r²SCAN+U gives monoclinic Ag₂NiCl₆ (silver nickel chloride) (space group #12) a formation energy of -0.66 eV atom⁻¹.
r²SCAN+U shifted to the HSE06 gap predicts that orthorhombic NiTi₂O₅ (nickel titanium oxide) (space group #63) has a refractive index n_a at 589 nm of 2.27, a refractive index n_b at 589 nm of 2.39 and a refractive index for 589 nm light polarised parallel to the c-axis of 2.26.
PBEsol+DMFT gives a neutral Ni vacancy (next to 7 Si and 1 V) in V2CoNi2Si4 (space group P3m1) (36-atom cell) a largest paramagnetic-state d-shell local moment at long times of 1.334 μ_B and a maximum equal-time d-shell moment of 2.271 μ_B.
r2SCAN gives rhombohedral Ba₃Rh₇B₂ (barium rhodium boride) (space group #166) a mean atomic volume of 17.5 A^3/atom.
r²SCAN+U predicts that rhombohedral Ra₂La₂NiW₂O₁₂ (space group #166) has an energy above the hull (EAH) of 20 meV per atom and a theoretical density of 8.56 g/cm3.
r²SCAN+U+rVV10 predicts that monoclinic NiPd₂I₆ (nickel palladium iodide) (space group #12) has a d_NN(Pd–I) of 2.63 Å and a d_NN(Ni–I) of 2.69 Å.
r2SCAN gives monoclinic Mg-Ir-Ag compound Mg₈Ir₂Ag (space group #12) a reflectance at a wavelength of 450 nm of 60 %, a reflectance at a wavelength of 550 nm of 62 %, a reflectance at a wavelength of 633 nm of 60 % and a reflectance at a wavelength of 650 nm of 60 %.
r2SCAN predicts that MgPd14Sb (space group P4/mmm) has a worst-axis ρ_0λ of 12.2 ×10⁻¹⁶ Ω m².
r2SCAN gives tetragonal Sr₂MgPt₄Ge₃ (strontium magnesium platinum germanide) (space group #115) a wavelength of the dip in R(λ) of 410 nm and a R at the reflectance dip of 36 %.
r²SCAN+rVV10 predicts that rhombohedral La₈Sb₃AsTe₄ (space group #166) has a plasma frequency of 3.36 eV, a root-mean-square Fermi velocity of 5.74 ×10⁵ m/s, a bulk resistivity × electron mean free path of 26.4 ×10⁻¹⁶ Ω m², a smallest principal plasma frequency of 3.24 eV, a max. plasma freq. of 3.41 eV and a resistivity scaling figure of merit ρλ for the best axis of 25.7 ×10⁻¹⁶ Ω m².
LAK predicts that monoclinic ordered In₀.₅Ga₀.₅Bi (space group #12) (+2.4% (001) biaxial strain) has a D(E) averaged from about 0.2 eV below to about 0.2 eV above E_F of 0.342 states/eV per atom.
HSE06 predicts that the (101) surface of Ba8Bi4OF2 (space group I4/mmm) (ending in half a plane of BaO over Ba, from the bulk band edges) has a surface ionization potential (IP) of 2.50 eV.
r2SCAN gives rhombohedral Hf₅In₂N₃ (hafnium indium nitride) (space group #166) a mean atomic volume of 15.6 A^3/atom.
HSE06 with spin–orbit coupling predicts that the In₀.₂₅Al₀.₃₁₂₅Ga₀.₄₃₇₅N–AlN heterointerface on a (0001) Al₀.₃₁₂₅Ga₀.₆₈₇₅N substrate (remark: this method failed a lab check: barrier for holes) has a band offset VBM(In₀.₂₅Al₀.₃₁₂₅Ga₀.₄₃₇₅N) − VBM(AlN) of 0.599 eV.
r²SCAN+U gives monoclinic Bi₃MnO₇ (bismuth manganese oxide) (space group #6) (remark: without LO-TO splitting) a highest-frequency Γ mode without LO–TO splitting of 666 1/cm.
r2SCAN predicts that monoclinic ScGaO₂ (scandium gallium oxide) (space group #14) has a formation energy of -2.71 eV atom⁻¹.
HSE06 predicts that cubic YbHf₇O₆N₆ (space group #205) has a calculated minimum direct energy gap of 0.94 eV.
r²SCAN with HSE06 band edges gives F on O's site in Ba7Zr(BO3)6 (space group R-3) (site 18f at 0.04 0.87 0.17, in the growth that favours it most) (remark: further charges may be stable) an E_f(q = +1, E_F = E_VBM) of -2.41 eV.
r²SCAN+rVV10 predicts that CmOI (space group P4/nmm) has a calculated minimum direct energy gap of 3.52 eV.
r2SCAN predicts that interstitial H in HfVSi (space group Pnma) has a change in total cell magnetisation on addition of one hydrogen atom of 0.00 μ_B.
r2SCAN predicts that BaMgAu2Zn (space group C2) has a cell parameter a of 6.271 Å, a cell length b of 18.66 Å, a length of lattice vector c of 6.882 Å, a theoretical density of 8.617 g/cm3, an average nearest-neighbor distance ⟨d_NN⟩ of 2.833 Å and an angle between the a and c axes of the conventional cell of 116.9 deg.
HSE06 gives a neutral K vacancy in KBr3 (space group R-3m) (32-atom cell, Br-rich) (remark: doubtful: it includes the strain energy of another functional's geometry) a defect formation energy of 1.10 eV.
r2SCAN predicts that orthorhombic Ti-Co-Ga compound TiCoGa₂ (space group #63) has a mean atomic volume of 13.9 A^3/atom.
r²SCAN+rVV10 predicts that monoclinic C₂H₈Cl₆CuNZr (space group #14) has an electron effective mass m* of 11.00 mₑ.